Calculated properties

According to r²SCAN, MgSnTeO6 (P321, trigonal) has an elastic constant C11 of 284 GPa, an elastic constant C12 of 110 GPa, an elastic constant C13 of 99.1 GPa, an elastic constant C33 of 190 GPa, an elastic constant C44 of 78.1 GPa and an elastic constant C14 of 7.2 GPa.
At the r²SCAN level, Hf6SnSb (Pm-3) shows an elastic constant C11 of 236 GPa, an elastic constant C12 of 58.0 GPa and an elastic constant C44 of 18.8 GPa.
According to r²SCAN, potassium lutetium double phosphate (P21/m, monoclinic) has an elastic constant C46 of 1.7 GPa.
According to r2SCAN+rVV10, CdZnSe2 (R3m) has an elastic constant C11 of 88.5 GPa, an elastic constant C12 of 43.2 GPa, an elastic constant C13 of 40.9 GPa, an elastic constant C33 of 106 GPa, an elastic constant C44 of 17.0 GPa and an elastic constant C14 of -7.6 GPa.
According to r²SCAN, Hf3C2N (Immm, orthorhombic) has an elastic constant C44 of 198 GPa, an elastic constant C55 of 216 GPa and an elastic constant C66 of 200 GPa.
At the r²SCAN level, MnNiP (Pnma, orthorhombic) shows an elastic constant C11 of 232 GPa, an elastic constant C12 of 70.7 GPa, an elastic constant C13 of 87.7 GPa, an elastic constant C22 of 211 GPa, an elastic constant C23 of 104 GPa and an elastic constant C33 of 292 GPa.
At the r²SCAN level, CaPd5P (P4/mmm) shows an elastic constant C11 of 197 GPa, an elastic constant C12 of 141 GPa, an elastic constant C13 of 84.2 GPa, an elastic constant C33 of 212 GPa, an elastic constant C44 of 38.6 GPa and an elastic constant C66 of 92.2 GPa.
At the r²SCAN level, Zr5Ta (Cm, monoclinic) shows an elastic constant C46 of 8.9 GPa.
According to r²SCAN, NiAs-type manganese selenide has an elastic constant C11 of 115 GPa, an elastic constant C12 of 49.1 GPa, an elastic constant C13 of 41.6 GPa, an elastic constant C33 of 135 GPa and an elastic constant C44 of 29.0 GPa.
According to r²SCAN, AlB2-type ThAl2 has an elastic constant C11 of 192 GPa, an elastic constant C12 of 49.1 GPa, an elastic constant C13 of 61.8 GPa, an elastic constant C33 of 112 GPa and an elastic constant C44 of 79.4 GPa.
According to r2SCAN+U, BaTi3(BO3)4 (C2) has an elastic constant C46 of -3.0 GPa.
At the r2SCAN+rVV10 level, Y5AlTe4 (I4/m, tetragonal) shows an elastic constant C11 of 131 GPa, an elastic constant C12 of 33.0 GPa, an elastic constant C13 of 16.6 GPa, an elastic constant C33 of 165 GPa, an elastic constant C44 of 23.4 GPa and an elastic constant C66 of 36.3 GPa.
At the r²SCAN level, Sr3Ir4Zn2 (C2/m, monoclinic) shows an elastic constant C11 of 122 GPa, an elastic constant C12 of 36.8 GPa, an elastic constant C13 of 56.6 GPa, an elastic constant C22 of 195 GPa, an elastic constant C23 of 85.4 GPa and an elastic constant C33 of 173 GPa.
At the r²SCAN level, MgNbRh2 (I4/mmm, tetragonal) shows an elastic constant C11 of 260 GPa, an elastic constant C12 of 147 GPa, an elastic constant C13 of 165 GPa, an elastic constant C33 of 257 GPa, an elastic constant C44 of 88.4 GPa and an elastic constant C66 of 112 GPa.
According to r²SCAN, Co7Al3 (C2/m, monoclinic) has an elastic constant C44 of 76.2 GPa, an elastic constant C55 of 124 GPa, an elastic constant C66 of 140 GPa, an elastic constant C15 of 49.1 GPa, an elastic constant C25 of -23.7 GPa and an elastic constant C35 of -16.2 GPa.
At the r²SCAN level, TiRuSi (Pnma, orthorhombic) shows an elastic constant C55 of 99.5 GPa and an elastic constant C66 of 97.9 GPa.